AgIn2PSe2 (space group I-4m2), samarium atom occupying a silver lattice site, in the growth that favours it most by r2SCAN+rVV10 with HSE06 band edges (remark: further charges may be stable) => defect formation energy at mid-gap 1.30 eV
Mg2Ge3O8 (space group C2/m), magnesium interstitial, in the growth that favours it most by r2SCAN with HSE06 band edges (remark: further charges may be stable) => defect formation energy at mid-gap 1.54 eV
Sr2GaTaO6 (space group I4/m), Si on Ga's site, in the growth that favours it most by r2SCAN with HSE06 band edges (remark: further charges may be stable) => defect formation energy at mid-gap 0.47 eV
barium hafnium nitride (BaHfN2) (space group P4/nmm), nitrogen interstitial, in the growth that favours it most by r2SCAN with HSE06 band edges (remark: further charges may be stable) => defect formation energy at mid-gap 2.58 eV
magnesium beryllium selenide (MgBeSe2) (space group I-42d), bromine atom occupying a selenium lattice site, in the growth that favours it most by r2SCAN with HSE06 band edges (remark: further charges may be stable) => defect formation energy at mid-gap 0.65 eV
lanthanum yttrium telluride (LaYTe3) (space group Cmcm), tellurium interstitial, in the growth that favours it most by r2SCAN+rVV10 with HSE06 band edges (remark: further charges may be stable) => defect formation energy at mid-gap 2.04 eV
Sr3SbBO3 (space group P6_3/mmc), lithium atom occupying a strontium lattice site, site 4f at 1/3 2/3 0.61, in the growth that favours it most by r2SCAN with HSE06 band edges (remark: further charges may be stable) => defect formation energy at mid-gap 0.51 eV
MgGeAs2 (space group I-42d), oxygen atom occupying an arsenic lattice site, in the growth that favours it most by r2SCAN with HSE06 band edges => defect formation energy at mid-gap 2.70 eV
lithium tantalum oxide (Li8Ta2O9) (space group P-1), vacant lithium site, site 2i at 0.45 0.12 0.26, in the growth that favours it most by r2SCAN with HSE06 band edges => defect formation energy at mid-gap 0.53 eV
ZnGa2SiAs4 (space group I-42m), hydrogen at an interstitial site, in the growth that favours it most by r2SCAN with HSE06 band edges => defect formation energy at mid-gap 1.84 eV
Zr3SiO8 (space group I-42m), aluminum atom occupying a silicon lattice site, in the growth that favours it most by r2SCAN with HSE06 band edges => defect formation energy at mid-gap -0.42 eV
GaNbO4 (space group C2/m), interstitial H, in the growth that favours it most by r2SCAN with HSE06 band edges (remark: further charges may be stable) => defect formation energy at mid-gap 0.10 eV